{"compound": "TiNbRhAu", "space_group": "#99", "method": "DFT (r2SCAN)", "saturation magnetic polarisation J_s [T]": 0.11, "spin polarization at the Fermi level [%]": 24}
{"compound": "LaPtSbO6", "space_group": "#149", "system": "calculated at 600 K", "method": "DFT (r2SCAN)", "lattice thermal conductivity κ_L in the a direction [W/(m·K)]": 4.9, "b-axis lattice thermal conductivity [W/(m·K)]": 4.9, "κ_L along c [W/(m·K)]": 3.0}